{"compound": "monoclinic MnFe2Pt3", "space_group": "P2/m, #10", "method": "LDA", "remark": "another spin order may be lower", "magnetic moment [μB per formula unit]": 10.28}
{"compound": "monoclinic Li2CrO3", "space_group": "Cc, #9", "method": "r²SCAN", "remark": "another spin order may be lower", "magnetic moment [μB per formula unit]": 2.00}
{"compound": "orthorhombic Ce3Rh3Si2", "space_group": "Pnma, #62", "method": "r²SCAN", "magnetic moment [μB per formula unit]": 2.84}
{"compound": "rhombohedral Ba2BiNbO6", "space_group": "R-3, #148", "method": "r²SCAN", "magnetic moment [μB per formula unit]": 0.00}
{"compound": "Sr8Ca15TiSb16", "space_group": "Cm", "method": "HSEsol", "magnetic moment [μB per formula unit]": 2.0}
{"compound": "HfTi", "space_group": "Cmcm", "method": "r²SCAN", "magnetic moment [μB per formula unit]": 0.17}
{"compound": "orthorhombic Rb3CrSe4", "space_group": "Pnma, #62", "method": "r2SCAN+rVV10", "magnetic moment [μB per formula unit]": 1.00}
{"compound": "orthorhombic KAg2Br3", "space_group": "Immm, #71", "method": "r2SCAN+rVV10", "magnetic moment [μB per formula unit]": 0.00}
{"compound": "cubic HfZrFe2", "space_group": "Fm-3m, #225", "method": "r²SCAN", "magnetic moment [μB per formula unit]": 0.00}
{"compound": "tetragonal Sc4NbN5", "space_group": "I4/m, #87", "method": "r²SCAN", "magnetic moment [μB per formula unit]": 0.00}
{"compound": "Mn2WSi", "space_group": "Fm-3m", "method": "PBEsol", "magnetic moment [μB per formula unit]": 0.00}
{"compound": "tetragonal NaAlS2", "space_group": "I-42d, #122", "method": "HSE06+D3", "magnetic moment [μB per formula unit]": 0.00}